NaNCS [R3m]
functional: PBEsol
unit-cell volume (hexagonal axes): 235.7 Å³
number of formula units Z: 3

cubic Zn4TeSe3 [P-43m]
functional: PET-OMAD-S (machine-learned potential)
unit-cell volume: 189.9 Å³
number of formula units Z: 1
volume per atom: 23.74 Å³

orthorhombic CaMg2Te3 [Immm]
functional: PET-OMAD-S (machine-learned potential)
unit-cell volume: 330.3 Å³
number of formula units Z: 2

SrMg2SbBi [P3m1]
functional: PBEsol
unit-cell volume: 152.3 Å³
number of formula units Z: 1

orthorhombic BaTb2MgO5 [Immm]
functional: r2SCAN
unit-cell volume: 249.5 Å³
number of atoms in the cell: 18

monoclinic Mn2PtNi3 [P2/m]
functional: r2SCAN
unit-cell volume: 75.03 Å³
number of atoms in the cell: 6
volume per atom: 12.50 Å³

tetragonal BaLa2MnS5 [I4/mcm]
functional: r2SCAN
unit-cell volume (Z = 4): 888.8 Å³

RuCu2Al2 [P3m1]
functional: PBEsol
unit-cell volume (Z = 1): 71.06 Å³

orthorhombic HfZrN2Br2 [Pmm2]
functional: MACE-MPA-0+D3(BJ) (machine-learned potential)
unit-cell volume: 124.9 Å³
number of formula units Z: 1

Zn2SiO4-II
functional: PBEsol
unit-cell volume (28 atoms): 318.4 Å³

monoclinic K2CeCu2S4 [C2/m]
functional: HSE06
unit-cell volume: 407.2 Å³
number of formula units Z: 2

monoclinic In3Al2N2As3 [Cm]
functional: MACE-MPA-0 (machine-learned potential)
unit-cell volume (Z = 2): 403.0 Å³

hexagonal LaAl2P [P6222]
functional: PBE
unit-cell volume (Z = 3): 265.0 Å³

trigonal Be4Zn2S3Se3 [P3m1]
functional: HSE06
unit-cell volume: 210.9 Å³
number of atoms in the cell: 12

monoclinic NaCa2InCl8 [P2/m]
functional: r2SCAN+rVV10
unit-cell volume: 312.8 Å³
number of atoms in the cell: 12

Rb2Al2SiGe [Amm2]
functional: HSE06
unit-cell volume: 369.7 Å³
number of atoms in the cell: 12
volume per atom: 30.81 Å³

orthorhombic Zr2Co2Ag [Immm]
functional: HSE06
remark: doubtful: it relaxed to a cell whose proportions differ from the given one's by over 8%
unit-cell volume (10 atoms): 176.2 Å³

monoclinic InGaO3 [Cm]
functional: PET-MAD-S 1.6 (machine-learned potential)
unit-cell volume: 238.4 Å³
number of atoms in the cell: 20
volume per atom: 11.92 Å³

Mo3SSe5 [P3m1]
functional: r2SCAN+rVV10
unit-cell volume (Z = 1): 181.1 Å³

rhombohedral Ti2V2C3 [R3m]
functional: GFN1-xTB (tight binding)
unit-cell volume (hexagonal axes, Z = 3): 209.9 Å³

rhombohedral MgS2 [R-3m]
functional: HSEsol
unit-cell volume (hexagonal axes): 180.5 Å³
number of atoms in the cell: 9

Fr3MoF6 [Fm-3m]
functional: r2SCAN+U
unit-cell volume: 953.2 Å³
number of atoms in the cell: 40

ScZrGa [I4mm]
functional: r2SCAN
unit-cell volume: 123.4 Å³
number of formula units Z: 2

tetragonal Li6NCl3 [I4/m]
functional: r2SCAN
unit-cell volume (Z = 2): 309.1 Å³